Within r²SCAN+rVV10, La6Sb2Te3Se (C2/m, no. 12) is found to have a total DOS at the Fermi energy calculated with SOC of 0.46 per eV per atom.
Within r2SCAN, Sc10RuAl3 (P63/mmc) is found to have a modulus of the aluminum nuclear quadrupole coupling e²Qq/h of 5.22 MHz and a highest nuclear quadrupole resonance frequency of aluminum of 1.55 MHz.